| Crystal | Symmetry | Method | Remark | Result |
|---|---|---|---|---|
| NpRh2Ge2 | I4/mmm | BEEF-vdW | doubtful: the cells may be in different spin or electronic states, so their differences needn't come from the stated change | unit-cell volume (10 atoms) 182.2 Å³ |
| La2NiO4 | I4/mmm | DFT-PBEsol | - | unit-cell volume 193.7 Å³; number of formula units Z 2 |